DFT results

[rev-vdW-DF2] monoclinic PbGeO2 [Pc, #7], freestanding sheet, 1 ML: cleaving energy = 0.32 J/m^2
[HSE06] tetragonal Li2ZnSiS4 [I-4, #82]: calculated E_g = 4.47 eV; vs observed: Li2ZnSiS4 (orthorhombic): band gap = 3.9 eV
[an optimally tuned hybrid with spin-orbit coupling] hexagonal ZnMoN2 [P63/mmc, #194]: calculated E_g = 0.87 eV
[r2SCAN] monoclinic Ra2FeGeO6 [P21, #4]: E_form = -2.25 eV atom⁻¹